r2SCAN+rVV10 run on rhombohedral YOF(0001) with a cubic BaO(100) overlayer finished: work of separation (WoS) = 0.32 J m⁻², shortest nearest-neighbour distance across the interface = 2.91 Å, interface dipole potential = -0.10 eV
r2SCAN meta-GGA run on Ca2CuF6 (Cmce) finished: elastic stiffness C11 = 178 GPa, elastic stiffness C12 = 55.4 GPa, elastic stiffness C13 = 55.4 GPa, elastic stiffness C22 = 137 GPa, elastic stiffness C23 = 53.0 GPa, elastic stiffness C33 = 139 GPa
r2SCAN+D3(BJ) run on CaOF (C2/m) finished: frequency of the lowest Γ-point optical mode (negative values denote imaginary frequencies) = 146.8 1/cm, direction-averaged optical dielectric constant = 2.583, zero-frequency electronic refractive index (directional average) = 1.607
r2SCAN+U run on NiIrO4 (Cmmm) finished: elastic stiffness C11 = 429 GPa, elastic stiffness C12 = 49.8 GPa, elastic stiffness C13 = 111 GPa, elastic stiffness C22 = 294 GPa, elastic stiffness C23 = 142 GPa, elastic stiffness C33 = 442 GPa
r2SCAN meta-GGA run on La3ZnAlS7 (P63) finished: square root of the per-axis mean-square displacement (MSD) of La at 0 K = 0.038 Å, square root of the per-axis mean-square displacement (MSD) of Zn at 0 K = 0.049 Å, square root of the per-axis mean-square displacement (MSD) of Al at 0 K = 0.051 Å, square root of the per-axis mean-square displacement (MSD) of S at 0 K = 0.053 Å
r2SCAN+rVV10 run on trigonal SnSe2(0001) with a trigonal Ho2O2Se(0001) overlayer finished: work of separation (WoS) = 0.522 J m⁻², shortest nearest-neighbour distance across the interface = 3.14 Å, interface dipole potential = -0.514 eV
r2SCAN meta-GGA run on Li4NpO5 (I4/m) finished: square root of the per-axis mean-square displacement (MSD) of Li at 0 K = 0.091 Å, square root of the per-axis mean-square displacement (MSD) of Np at 0 K = 0.025 Å, square root of the per-axis mean-square displacement (MSD) of O at 0 K = 0.059 Å
r2SCAN+rVV10 run on C14H12BNO8 (P-1) finished: atomic volume = 9 Å³/atom
r2SCAN+rVV10 run on Cs5AsS4Cl2 (Amm2) finished: electric field gradient Vzz at As = 1.09 ×10²¹ V/m², EFG asymmetry parameter η at the As site = 0.01, As quadrupolar coupling constant CQ (absolute value) = 8.16 MHz, highest-frequency As NQR line = 4.08 MHz, electric field gradient Vzz at Cl = -1.38 ×10²¹ V/m², EFG asymmetry parameter η at the Cl site = 0.27
HSE12s run on SrSnN (P4/nmm) finished: frequency of the lowest Γ-point optical mode (negative values denote imaginary frequencies) = 82.86 1/cm
r2SCAN shifted to the HSE06 gap run on Cd2VO3(PO4) (Cm) finished: n(589 nm) at 19° from the a axis = 1.91, refractive index for 589 nm light polarised parallel to the b-axis = 1.96, index of refraction at 589 nm for light polarized 32° from the c-axis = 1.97
DFT (PBEsol) run on GeSi2C3 (Cm), +2% biaxial strain in (001), no Poisson relaxation finished: calculated direct gap Eg,dir = 1.617 eV
r2SCAN meta-GGA run on Fe3CoP4 (Pm) finished: elastic stiffness C44 = 160 GPa, elastic stiffness C55 = 155 GPa, elastic stiffness C66 = 152 GPa, elastic stiffness C15 = 0.7 GPa, elastic stiffness C25 = 4.0 GPa, elastic stiffness C35 = 1.6 GPa
optB86b-vdW run on Hf2SnPtS8 (P3m1) (remark: doubtful: it includes the strain energy of another functional's geometry) finished: formation energy per atom = -1.1 eV/atom
r2SCAN+SOC run on WFeRhIr (I-4m2) finished: mL(Fe) with spins along the c direction = 0.087 Bohr magnetons, m_orb(Fe) for M ∥ a = 0.068 Bohr magnetons
r2SCAN meta-GGA run on VSnGe (P3212) finished: magnetization M = 0.3 μ_B/atom